compound; space group; case; method; remark; maximum zone-center phonon frequency (no LO-TO splitting) [cm⁻¹]
CuScS2; P3m1; -; GGA-PBEsol; without LO-TO splitting; 371
rock-salt TaC; Fm-3m; at 5 GPa; LDA; without LO-TO splitting; 583
PbHgSeCl2; Cmcm; -; r²SCAN; without LO-TO splitting; 250
InCuTe2; I-42d; -; PET-OMAD-S (machine-learned potential); without LO-TO splitting; 182